Simulation summary

Task: estimate the HSE result for AlAu3O6 [C2/m].
Answer: cell volume V (Z = 2) 244.8 Å³

Task: estimate the PBE+D3(BJ) result for Sb4SeTe5 [Cm].
Answer: unit-cell volume 603.8 Å³ and number of atoms in the cell 20

Q: What does GGA-PBEsol give for Sr2HfFeO6 [P4/mmm]?
A: The unit cell volume (Z = 1) is 121.7 Å³.

Q: What does r²SCAN give for TiV4Ag [P4/nmm]?
A: The cell volume V is 175.9 Å³ and the number of formula units Z is 2.

Task: estimate the GGA-PBEsol result for ScCoC2 [P4/nmm].
Answer: volume of the unit cell (Z = 2) 78.75 Å³

Q: What does vdW-DF-C09 give for 2H-WTe2 [P63/mmc]?
A: The unit cell volume is 150.8 Å³ and the number of atoms in the cell is 6.

Q: What does r²SCAN give for MnMoN [P4/nmm]?
A: The cell volume (6 atoms) is 67.02 Å³ and the volume per atom is 11.17 Å³.

Task: estimate the GGA-PBE result for TiWC [P3m1].
Answer: conventional cell volume 37.88 Å³ and number of formula units Z 1

Q: What does r²SCAN give for PtNi7 [P-6m2]?
A: The unit cell volume (8 atoms) is 90.15 Å³ and the volume per atom is 11.27 Å³.

Task: estimate the MACE-MPA-0 (machine-learned potential) result for Na12Hg2CuAgO8 [Amm2].
Answer: conventional cell volume 901.7 Å³ and number of formula units Z 2

Q: What does r²SCAN give for α-aluminum fluoride?
A: The cell volume (hexagonal axes, 24 atoms) is 256.7 Å³ and the volume per atom is 10.70 Å³.

Q: What does r²SCAN give for AgIn [C2/m]?
A: The cell volume (4 atoms) is 83.96 Å³.

Task: estimate the GGA-PBE result for PtNiSi2 [Pmn21].
Answer: volume of the conventional unit cell (Z = 2) 110.8 Å³ and volume per atom 13.85 Å³

Q: What does PBE+U give for CdFeTe3O8 [C2]?
A: The volume of the unit cell (Z = 4) is 886.6 Å³ and the volume per atom is 17.05 Å³.

Q: What does r2SCAN+U give for Cu3MgFe4O12 [Im-3]?
A: The volume of the conventional unit cell (40 atoms) is 390.4 Å³ and the volume per atom is 9.760 Å³.

Q: What does r²SCAN give for GaTaO4 (gallium tantalate) [C2/m]?
A: The unit cell volume is 299.5 Å³ and the number of formula units Z is 4.

Task: estimate the r2SCAN+D3(BJ)-ATM result for Nb3Mo3C2N4 [P-3m1].
Answer: conventional cell volume 127.6 Å³, number of formula units Z 1 and volume per atom 10.63 Å³

Task: estimate the GGA-PBEsol result for YLu5WO12 [P1].
Answer: unit cell volume (19 atoms) 241.9 Å³

Task: estimate the SevenNet-l3i5 (machine-learned potential) result for IrSi [P213].
Answer: unit cell volume 108.0 Å³ and number of atoms in the cell 8

Task: estimate the PET-MAD-S 1.6 (machine-learned potential) result for NiSi [I41/amd].
Answer: volume of the conventional unit cell (8 atoms) 87.17 Å³ and volume per atom 10.90 Å³

Q: What does PBE+U give for Ba2Co2O5 [Ima2]?
A: The volume of the unit cell is 549.4 Å³ and the number of formula units Z is 4.

Q: What does r²SCAN give for Be2TiN2 [P-3m1]?
A: The volume of the unit cell (Z = 1) is 37.95 Å³.

Q: What does SCAN give for cubic titanium carbide?
A: The unit cell volume (8 atoms) is 80.81 Å³ and the volume per atom is 10.10 Å³.

Q: What does PET-OMat-S (machine-learned potential) give for Rb2LiBiCl6 [P4/mmm]?
A: The unit cell volume (Z = 1) is 323.7 Å³.